Calculated properties

Task: estimate the DFT-PBE result for Sc8AlGaN10 (R-3m).
Answer: unit cell volume (hexagonal axes) 664.0 Å³ and number of atoms in the cell 60

Q: What does DFT-PBEsol give for MgInTe2I (#10)?
A: The unit cell volume (Z = 1) is 160.5 Å³.

Q: What does WC give for CoNiGeSi (#4)?
A: The unit cell volume (8 atoms) is 92.81 Å³.

Q: What does hybrid DFT (HSE06) give for LaPd2Ga (R-3m)?
A: The unit cell volume (hexagonal axes, 12 atoms) is 249.2 Å³ and the volume per atom is 20.77 Å³.

Task: estimate the optB88-vdW result for CsMnBr3 (cesium manganese bromide) (#194).
Answer: unit cell volume (Z = 2) 318.7 Å³ and volume per atom 31.87 Å³

Q: What does WC give for Al4P2BiAs (I-4)?
A: The unit cell volume is 381.5 Å³ and the number of atoms in the cell is 16.

Q: What does DFT (r2SCAN) give for BaSr2Pb3S6 (#12)?
A: The unit cell volume (24 atoms) is 675.8 Å³ and the volume per atom is 28.16 Å³.

Q: What does DFT (r2SCAN) give for Rb2Rh3S4 (Fmmm)?
A: The unit cell volume is 865.4 Å³ and the number of formula units Z is 4.

Task: estimate the r²SCAN+rVV10 result for La5PdTe4 (I4/mmm).
Answer: unit cell volume 653.2 Å³ and number of formula units Z 2

Q: What does DFT-PBE give for Mg7Nb (Fm-3m)?
A: The unit cell volume is 678.5 Å³, the number of atoms in the cell is 32 and the volume per atom is 21.20 Å³.

Q: What does r²SCAN+U give for LiMn2AlO6 (#146)?
A: The unit cell volume (hexagonal axes) is 267.9 Å³, the number of atoms in the cell is 30 and the volume per atom is 8.930 Å³.

Q: What does DFT (r2SCAN) give for NaMnH3 (#221)?
A: The unit cell volume is 49.25 Å³ and the number of atoms in the cell is 5.

Task: estimate the r²SCAN+rVV10 result for Cu2HgSnTe3Se (#8).
Answer: unit cell volume (16 atoms) 453.0 Å³ and volume per atom 28.31 Å³

Task: estimate the DFT-PBEsol result for Hg3CdSe2Te2 (#160).
Answer: unit cell volume (hexagonal axes) 755.3 Å³ and number of formula units Z 3

Q: What does DFT (r2SCAN) give for MnV2O5 (#63)?
A: The unit cell volume is 360.0 Å³ and the number of atoms in the cell is 32.

Task: estimate the HSE06+D3 result for BaB6 (barium hexaboride) (#221).
Answer: unit cell volume (7 atoms) 75.04 Å³ and volume per atom 10.72 Å³

Q: What does DFT-PBE give for EuSrO2 (#6)?
A: The unit cell volume (Z = 3) is 202.6 Å³.

Task: estimate the DFT (r2SCAN) result for SnGeO4 (#65).
Answer: unit cell volume 128.6 Å³ and number of formula units Z 2

Task: estimate the OFR2 result for Zr6AgSn (#200).
Answer: unit cell volume (8 atoms) 170.2 Å³

Q: What does hybrid DFT (HSE06) give for half-Heusler lithium zinc arsenide?
A: The unit cell volume is 208.8 Å³, the number of atoms in the cell is 12 and the volume per atom is 17.40 Å³.

Task: estimate the DFT-PBEsol result for Zn2SnSiN4 (#7).
Answer: unit cell volume 187.7 Å³, number of formula units Z 2 and volume per atom 11.73 Å³

Q: What does r²SCAN+rVV10 give for Cu2PF (#2)?
A: The unit cell volume is 948.2 Å³ and the number of atoms in the cell is 72.

Q: What does B3LYP give for Cu8HfSn3S12 (#1)?
A: The unit cell volume is 516.0 Å³ and the number of atoms in the cell is 24.

Task: estimate the PET-OMat-S (machine-learned potential) result for Pd6MnCoPt2Ni14 (#42).
Answer: unit cell volume (Z = 4) 1201 Å³ and volume per atom 12.51 Å³